Task: estimate the r2SCAN result for Ag1 Ca1 F6 In1 (space group P42nm).
Answer: band gap pressure coefficient -42.4 meV/GPa, calculated ∂E_g/∂(ln V) 2.89 eV, calculated slope of the minimum direct gap vs. ln(V/V_0) 2.64 eV and bulk modulus (K) 68.2 GPa

Q: What does r2SCAN give for Ti4Nb4Mo3 (space group C2/m)?
A: The Drude plasma energy ħΩ_p is 3.91 eV, the root-mean-square Fermi velocity is 2.94 ×10⁵ m/s, the ρ·λ is 10.4 ×10⁻¹⁶ Ω m², the smallest principal plasma frequency is 3.10 eV, the max. plasma freq. is 4.75 eV and the best-axis ρλ is 6.91 ×10⁻¹⁶ Ω m².

Q: What does r2SCAN give for Ga1 La1 Ni2 Sn1 (space group P4/nmm)?
A: The total DOS at the Fermi energy calculated with SOC is 0.84 per eV per atom.

Q: What does r2SCAN give for Ca2 Pd2 Pt7 Sr1 (space group R-3m)?
A: The ⟨q_Bader⟩(Sr) is 1.45 e, the ⟨q_Bader⟩(Ca) is 1.43 e, the ⟨q_Bader⟩(Pd) is -0.18 e and the ⟨q_Bader⟩(Pt) is -0.56 e.

Q: What does BEEF-vdW give for Sn substituting for Ga (10-fold site) in Sc3Cu2Ga3 (space group Cmcm) (1 in 18)?
A: The D(E) averaged from about 0.4 eV below to about 0.4 eV above E_F is 0.692 states/eV per atom.

Q: What does HSE06 give for Bi1 Ge1 In1 (space group Cm)?
A: The V/N is 26 A^3/atom.

Task: estimate the r²SCAN+rVV10 result for Hf1 Pt3 S8 (space group P-3m1).
Answer: magnetic moment 0.0 μ_B/atom

Task: estimate the PBEsol result for C4 Nb3 Ti1 (space group Pm-3m).
Answer: lowest optical phonon frequency at Γ (imaginary shown as negative) 218.9 cm⁻¹

Q: What does r2SCAN give for BaRh(PO4)2 (space group C2/m) (at 300 K)?
A: The upper cut-off frequency enclosing 50% of the integrated spectral thermal conductivity κ(ω) is 83 cm⁻¹ and the upper cut-off frequency enclosing 90% of the integrated spectral thermal conductivity κ(ω) is 359 cm⁻¹.

Task: estimate the r2SCAN result for YPt3Ga6 (space group P21/m).
Answer: Y 4d electron count per atom (filled states) 2.1, occupied Y 4d band centre relative to E_F -2.61 eV, Pt 5d electron count per atom (filled states) 8.9, occupied Pt 5d band centre relative to E_F -3.98 eV, Ga 4s electron count per atom (filled states) 1.1 and occupied Ga 4s band centre relative to E_F -7.04 eV

Task: estimate the r²SCAN+rVV10 result for In1 S3 Sc1 (space group Cmc21).
Answer: in-plane electron effective mass 0.83 m0, DOS effective mass m_d* of the conduction band 2.2 m0, conduction band effective density of states N_c at 300 K 8.4e+19 cm⁻³, CB1–CB2 separation 0.00 eV, valence-band hole effective mass 0.72 m0 and hole eff. mass (in-plane) 1.5 m0

Task: estimate the r²SCAN+U result for Cr7 O12 Ti1 (space group P1).
Answer: valence band edge splitting ΔE_v between spin channels 1.72 eV and onset of opposite-spin states above the bottom of the conduction band 0.13 eV

Task: estimate the r²SCAN with spin–orbit coupling result for SiO2 (space group C2/c).
Answer: valence-band spin splitting 0.00 meV, coefficient α of the SOC-induced valence-band spin splitting 0.00 eV Å, conduction-band spin splitting Δ_c 0.00 meV and spin-splitting coefficient α for conduction electrons 0.00 eV Å

Q: What does r²SCAN+rVV10 give for As3 Ir1 La8 Te4 (space group R-3m)?
A: The average Bader volume per La atom is 23.6 Å³, the average Bader volume per Ir atom is 36.2 Å³, the average Bader volume per As atom is 35.7 Å³ and the average Bader volume per Te atom is 42.8 Å³.

Task: estimate the r2SCAN result for La2 Ni3 (space group Immm).
Answer: Drude plasma energy ħΩ_p 2.81 eV, root-mean-square Fermi velocity 3.34 ×10⁵ m/s, ρ·λ 22.0 ×10⁻¹⁶ Ω m², smallest principal plasma frequency 2.27 eV, max. plasma freq. 3.16 eV and best-axis ρλ 17.7 ×10⁻¹⁶ Ω m²

Q: What does SCAN give for Fe1 V2 W1 (space group P4/mmm) (remark: doubtful: it includes the strain energy of another functional's geometry)?
A: The formation energy referenced to the Pm-3m phases of VW and VFe is 83.52 meV atom⁻¹.